formula & symmetry & case & method & remark & defect formation energy at mid-gap [eV] \\
\hline
tetragonal Ba$_3$Hf$_2$O$_7$ & #139 & Cl-on-O substitution, site 4e, (x, y, z) = (0, 0, 0.31), μ limit with the lowest defect E$_{form}$ & r2SCAN with HSE06 band edges & - & 0.22 \\
monoclinic LaO$_4$Ta & #14 & F-on-O substitution, site 4e, (x, y, z) = (0.16, -0.01, 0.14), μ limit with the lowest defect E$_{form}$ & r2SCAN with HSE06 band edges & further charges may be stable & -1.21 \\
3R-MoSe$_2$ & - & N-on-Se substitution, 3a site (0, 0, 0.25), most favorable growth conditions for the defect & r2SCAN+rVV10 with HSE06 band edges & - & 1.07 \\
GaAl3O6 & P-1 & interstitial O, in the growth that favours it most & r2SCAN with HSE06 band edges & further charges may be stable & 3.38 \\
Hg3CdS4 & I-42m & F on S's site, in the growth that favours it most & r2SCAN+rVV10 with HSE06 band edges & - & 0.47 \\
tetragonal BeCN$_2$ & #119 & Fe-on-Be substitution, assuming phase equilibrium with the bulk decomposition products & r2SCAN with HSE06 band edges & further charges may be stable & 1.11 \\
tetragonal La$_4$O$_7$S$_3$Si$_2$ & #141 & S vacancy, 4a site (0, 0.75, 0.12), most favorable growth conditions for the defect & r2SCAN with HSE06 band edges & further charges may be stable & -0.04 \\
orthorhombic As$_4$Mg$_5$Rb$_2$ & #63 & Al-on-Mg substitution, 8g site at (0.14, 0.37, 0.25), under growth conditions most favorable to the defect & r2SCAN+rVV10 with HSE06 band edges & further charges may be stable & 0.21 \\
RbBSe3 & P21/c & interstitial H, in the growth that favours it most & r2SCAN+rVV10 with HSE06 band edges & - & 1.17 \\
cubic AgIn$_5$S$_8$ & #216 & Pr-on-Ag substitution, optimal growth conditions for forming the defect & r2SCAN with HSE06 band edges & further charges may be stable & -0.37 \\
tetragonal As$_4$Ga$_2$SiZn & #121 & Zn-on-Ga antisite defect, optimal growth conditions for forming the defect & r2SCAN with HSE06 band edges & - & -0.29 \\
Ru2HfSi & Fm-3m & B on Si's site, in the growth that favours it most & r2SCAN with HSE06 band edges & - & 2.10 \\